{"formula": "CaY2Pd2", "sg": "P4/mbm, No. 127", "xc": "r2SCAN meta-GGA", "hull distance [meV atom⁻¹]": 47, "atomisation energy per atom [eV/atom]": 4.39, "total density of states (TDOS) at E_F [per eV per atom]": 0.88, "γ_bare [mJ/(mol K²)]": 10.35, "density [g/cc]": 5.87}
{"formula": "MnNi6Al5", "sg": "Cmmm", "xc": "r2SCAN meta-GGA", "hull distance [meV atom⁻¹]": 10, "atomisation energy per atom [eV/atom]": 4.70, "total density of states (TDOS) at E_F [per eV per atom]": 0.43, "γ_bare [mJ/(mol K²)]": 12.2, "density [g/cc]": 6.34}
{"formula": "Co4Au2Si7", "sg": "C2/m, No. 12", "xc": "r2SCAN meta-GGA", "hull distance [meV atom⁻¹]": 72, "atomisation energy per atom [eV/atom]": 4.77, "total density of states (TDOS) at E_F [per eV per atom]": 0.45, "γ_bare [mJ/(mol K²)]": 13.7, "density [g/cc]": 7.80, "formation energy with SOC [eV/atom]": -0.286}
{"formula": "Nb4InC2S", "sg": "P-6m2, No. 187", "xc": "r2SCAN meta-GGA", "hull distance [meV atom⁻¹]": 3, "atomisation energy per atom [eV/atom]": 6.53, "total density of states (TDOS) at E_F [per eV per atom]": 0.35, "γ_bare [mJ/(mol K²)]": 6.56, "density [g/cc]": 7.60}
{"formula": "Y3PdAgAuIn3", "sg": "P-6, No. 174", "xc": "r2SCAN meta-GGA", "hull distance [meV atom⁻¹]": 0.0, "atomisation energy per atom [eV/atom]": 4.10, "total density of states (TDOS) at E_F [per eV per atom]": 0.37, "γ_bare [mJ/(mol K²)]": 7.83, "density [g/cc]": 8.39, "formation energy with SOC [eV/atom]": -0.786}
{"formula": "Ag6AuZn5", "sg": "Immm, No. 71", "xc": "r2SCAN meta-GGA", "hull distance [meV atom⁻¹]": 34, "atomisation energy per atom [eV/atom]": 2.38, "total density of states (TDOS) at E_F [per eV per atom]": 0.27, "γ_bare [mJ/(mol K²)]": 7.6, "density [g/cc]": 10.22, "formation energy with SOC [eV/atom]": -0.048}
{"formula": "La2Au2Al", "sg": "C2/m, No. 12", "xc": "r2SCAN meta-GGA", "hull distance [meV atom⁻¹]": 52, "atomisation energy per atom [eV/atom]": 4.46, "total density of states (TDOS) at E_F [per eV per atom]": 0.83, "γ_bare [mJ/(mol K²)]": 9.80, "density [g/cc]": 9.19, "formation energy with SOC [eV/atom]": -0.831}
{"formula": "La3Cu2Sn2", "sg": "Immm, No. 71", "xc": "r2SCAN meta-GGA", "hull distance [meV atom⁻¹]": 58, "atomisation energy per atom [eV/atom]": 4.33, "total density of states (TDOS) at E_F [per eV per atom]": 0.57, "γ_bare [mJ/(mol K²)]": 9.45, "density [g/cc]": 6.71, "formation energy with SOC [eV/atom]": -0.607}